DFT results

intermetallic RuAl3Co2 (space group P3m1, No. 156) | PET-OMat-S (machine-learned potential) | unit cell volume: 82.68 Å³ | number of formula units Z: 1
GaAlP2 (gallium aluminum phosphide) (space group P3m1, No. 156) | AM05 | unit cell volume: 162.7 Å³ | number of formula units Z: 2
MgNi2O3 (magnesium nickel oxide) (space group Immm, No. 71) | r2SCAN | unit cell volume: 109.6 Å³ | number of atoms in the cell: 12 | volume per atom: 9.130 Å³
intermetallic AgAl (space group P63/mmc, No. 194) | PBEsol | unit cell volume: 64.99 Å³ | number of formula units Z: 2
Ti2CdSi (titanium cadmium silicide) (space group Pmmm, No. 47) | r2SCAN | unit cell volume: 65.57 Å³ | number of formula units Z: 1
Sc2GaB2 (scandium gallium boride) (space group Cmmm, No. 65) | r2SCAN | unit cell volume (10 atoms): 132.9 Å³
Al16GeSb15 (space group I-43m) | revTPSS | unit cell volume (Z = 2): 1890 Å³ | volume per atom: 29.53 Å³
CsNaAg2Se2 (cesium sodium silver selenide) (space group P-3m1, No. 164) | PET-MAD-S 1.6 (machine-learned potential) | unit cell volume: 162.8 Å³ | number of atoms in the cell: 6